In3Ni2 (space group P-3m1) was studied in MACE-MPA-0 (machine-learned potential), where its cell volume equals 91.34 Å³ and its number of formula units Z equals 1.

Nb7O12 (space group R-3) was studied in r2SCAN, where its cell volume V (hexagonal axes, Z = 3) equals 735.9 Å³.

Within r2SCAN, AcTa2O6 (space group P4/mmm) is found to have a conventional cell volume of 128.2 Å³ and a number of atoms in the cell of 9.

Within PBEsol, ZnTa2Si (space group Pmmm) is found to have a unit-cell volume of 61.39 Å³ and a number of formula units Z of 1.

Within SevenNet-l3i5 (machine-learned potential), alpha-Ga2O3 is found to have a volume of the conventional unit cell (hexagonal axes, Z = 6) of 302.0 Å³ and a volume per atom of 10.07 Å³.

Within r2SCAN, Sc3Zn3Ga2 (space group Cmcm) is found to have a conventional cell volume of 574.7 Å³ and a number of atoms in the cell of 32.

NiRu3W2 (space group Cm) was studied in r2SCAN+rVV10, where its cell volume equals 166.0 Å³, its number of atoms in the cell equals 12 and its volume per atom equals 13.84 Å³.

Within r2SCAN, ScIn3BN5 (space group R3m) is found to have a cell volume V (hexagonal axes) of 409.0 Å³ and a number of atoms in the cell of 30.

MnAlSi (space group P4/nmm) was studied in r2SCAN, where its conventional cell volume (6 atoms) equals 83.61 Å³.

Within LAK, layered RhLiO2 is found to have a unit cell volume (hexagonal axes) of 117.5 Å³ and a number of atoms in the cell of 12.

Within PBE, Hg8PdV3 (space group P4/mmm) is found to have a unit cell volume of 241.6 Å³ and a number of atoms in the cell of 12.

Within r2SCAN, SrCaN12 (space group F222) is found to have a volume of the unit cell (56 atoms) of 785.2 Å³.

Within optB86b-vdW, GeAs4Te7 (space group P-3m1) is found to have a conventional cell volume of 332.2 Å³ and a number of formula units Z of 1.

NaCl-type MgSe was studied in r2SCAN, where its unit-cell volume (8 atoms) equals 163.1 Å³.

Au5Cu2Pd5 (space group C2/m) was studied in r2SCAN, where its unit cell volume equals 370.6 Å³ and its number of formula units Z equals 2.

Within SCAN+rVV10, Al2In3As5 (space group R3m) is found to have a cell volume V (hexagonal axes) of 774.5 Å³ and a number of atoms in the cell of 30.

GeSi3C3Sn (space group Pm) was studied in PET-OMAD-S (machine-learned potential) (remark: doubtful: it relaxed to a cell whose proportions differ from the given one's by over 8%), where its cell volume (16 atoms) equals 222.3 Å³ and its volume per atom equals 13.89 Å³.

FrK2TaO4 (space group I-42m) was studied in r2SCAN, where its cell volume equals 352.2 Å³ and its number of formula units Z equals 2.

In2Te3 (space group P2_1/m) was studied in vdW-DF, where its unit cell volume (Z = 2) equals 394.9 Å³.

CuPd2Mg6 (space group P-3m1) was studied in PET-MAD-S 1.6 (machine-learned potential), where its volume of the conventional unit cell equals 156.7 Å³ and its number of atoms in the cell equals 9.

Ni3AlBa2Ge4 (space group C222) was studied in r2SCAN, where its conventional cell volume (20 atoms) equals 415.9 Å³ and its volume per atom equals 20.80 Å³.

Within r2SCAN, SrGeSO6 (space group P312) is found to have a volume of the unit cell (9 atoms) of 105.7 Å³.

Within r2SCAN, PtIr2RhLa6 (space group R3) is found to have a unit cell volume (hexagonal axes) of 911.7 Å³ and a number of atoms in the cell of 30.

Rh4LiSbAs2 (space group P4/mmm) was studied in r2SCAN, where its unit cell volume equals 138.6 Å³ and its number of formula units Z equals 1.

Heusler LuPd2Pb (space group Fm-3m) was studied in PET-OMAD-S (machine-learned potential), where its cell volume equals 303.6 Å³ and its number of atoms in the cell equals 16.

Within r2SCAN+U, CaCrO3 (space group Pnma) is found to have a volume of the conventional unit cell of 209.4 Å³, a number of formula units Z of 4 and a volume per atom of 10.47 Å³.

Within PBE, NiSe (space group P6_3mc) is found to have a cell volume of 75.94 Å³ and a number of formula units Z of 2.

VBa6O8 (space group Fm-3m) was studied in r2SCAN, where its cell volume equals 1203 Å³ and its number of formula units Z equals 4.

GeSH2 (space group Cm) was studied in rev-vdW-DF2, where its cell volume (8 atoms) equals 156.5 Å³.

Within HISS, CoMgSb (space group F-43m) is found to have a unit cell volume (12 atoms) of 209.9 Å³ and a volume per atom of 17.49 Å³.

Within HSE06, Al2AgPd6 (space group Fmmm) is found to have a unit cell volume of 535.2 Å³ and a number of formula units Z of 4.

CdLiRbO2 (space group C2/m) was studied in r2SCAN, where its unit cell volume (Z = 4) equals 324.6 Å³.